Calculated properties

compound; symmetry; case; method; E_vac − EF [eV]
(105) CuP2Sm surface; No. 139; P-terminated, with Cu beneath; r²SCAN; 4.4
(110) AuY surface; No. 63; Au-terminated, with Y beneath; r²SCAN; 3.8